Computed values

At the the study of a defect (r²SCAN, against HSE06's band edges) level, interstitial Zn in In2CuAsS2 (I-4m2, No. 119) shows a ΔHf of the defect at EF = E_VBM + Eg/2 in its most favorable growth limit of 1.57 eV and an interstitial E_f at EF = Eg/2 (elemental chemical potential) of 0.77 eV.

According to r²SCAN+rVV10, the cubic Li3NbO4(110)/trigonal SiO2(01-11) interface has a d_min (film–substrate) of 1.63 Å.

According to r²SCAN+rVV10, the monoclinic Lu2WO6(001)/cubic PbSe(110) interface has a d_min (film–substrate) of 2.25 Å.

According to r²SCAN, Al5AgY6 (Cmmm, No. 65) has a rigidity modulus of 34.4 GPa, an elastic modulus (E) of 88.1 GPa, a Poisson's ratio (μ) of 0.28, a density of 4.54 g/cm3, a modulus of hydrostatic compression of 67.3 GPa and a universal elastic anisotropy index of 3.8.

According to r²SCAN+rVV10, Ba3Se4I2 (C2/c, No. 15) has a me* of 0.94 m0.

At the r²SCAN level, the YCu2/Si(110) interface shows an areal energy density of the interface of -0.15 J m-2.

At the HSE level, α-Hf2O9P2 shows an electronic part of the relative permittivity (εel) of 2.98, an optical index n of 1.73, a linear birefringence of 0.028, a R (below Eg) of 0.071 and an electronic polarizability volume of 16.1 Å³ per formula unit.

According to r²SCAN, Al3Pd2IrY3 (P-62m, No. 189) has a V/N of 19.7 Å³/atom.

At the HSE level, HgAg6F8 (R-3, No. 148) shows a calculated Eg^dir of 1.65 eV, a calculated fundamental gap including spin–orbit effects of 1.52 eV and a calculated lowest direct bandgap including spin-orbit interaction of 1.54 eV.

At the r²SCAN level, Zr3Hf3ScN8 (R-3m, No. 166) shows a N 2p orbital occupancy per atom of 4.1 and a centre of gravity of the occupied N 2p states with respect to the Fermi energy of -4.30 eV.

At the r²SCAN with HSE06 band edges level, a F atom occupying an O lattice site in ferroelectric Al2BaO4 (6c site at fractional coordinates (-0.0, 0.82, 0.73), growth optimized for forming this defect) shows an E_form (EF at midgap) of -0.42 eV.

At the r²SCAN level, YTaO8Te2 (Cmce, No. 64) shows a ΔHf of -2.33 eV per atom.